Task: estimate the PBEsol result for a neutral Mg-on-Pd antisite (next to 8 Pd and 4 Sc) in MgScPd6 [P4/mmm] (32-atom cell, from the pure elements).
Answer: ΔEf -0.42 eV

Q: What does r²SCAN+rVV10 give for a-(Al0.64Y0.36)2O3 (remark: a learned potential made the glass)?
A: The ρ is 3.961 g/cc, the Young's modulus is 121.603 GPa, the mean coordination of the cations is 5.129, the avg. bond length is 2.026 Å and the formation energy per atom (E_form) is -3.458 eV/atom.

Q: What does r2SCAN give for As2 Fe1 La1 [#51]?
A: The shear modulus μ is 44.5 GPa, the Young's modulus is 114 GPa, the Poisson's ratio is 0.28, the mass density is 6.76 g/cc, the bulk modulus (K) is 84.7 GPa and the elastic anisotropy index Aᵁ is 0.11.

Q: What does r2SCAN give for Al1 As2 Ga3 N2 [#156]?
A: The volume per atom is 16.4 Å^3/atom.